First-principles data

Crystal; Space group; Method; Result
Ru5In2Ga9; I4/mmm, no. 139; r2SCAN; cell volume V (Z = 2) 505.6 Å³
C16H8N2; P-1, no. 2; r2SCAN+D3(BJ); "cell volume V 262.5 Å³; number of formula units Z 1"
gallium arsenide; P63/mmc, no. 194; PBE; "cell volume V 79.42 Å³; number of formula units Z 2"
MgAlGaHfO6; R3, no. 146; MACE-MPA-0 (machine-learned potential); "cell volume V (hexagonal axes) 313.4 Å³; number of atoms in the cell 30; volume per atom 10.45 Å³"
Er4Ni3Si; Pmm2, no. 25; r2SCAN; cell volume V (Z = 1) 158.2 Å³
AuGa2; Ibam; PBEsol; "cell volume V (12 atoms) 210.9 Å³; volume per atom 17.57 Å³"
PdSi3; I-4m2, no. 119; r2SCAN; "cell volume V (160 atoms) 2950 Å³; volume per atom 18.44 Å³"
SrAlSn; P-6m2; r2SCAN; "cell volume V 175.7 Å³; number of atoms in the cell 6; volume per atom 29.29 Å³"
TiMoC2; R-3m; r2SCAN; "cell volume V (hexagonal axes) 122.0 Å³; number of atoms in the cell 12; volume per atom 10.17 Å³"
TeSe; P1, no. 1; r2SCAN+rVV10; "cell volume V 181.0 Å³; number of formula units Z 3; volume per atom 30.16 Å³"
berlinite (aluminum phosphate); P3121, no. 152; LDA; "cell volume V 219.2 Å³; number of atoms in the cell 18"
VMoSe2Te2; P3m1, no. 156; rev-vdW-DF2; "cell volume V 270.8 Å³; number of atoms in the cell 12"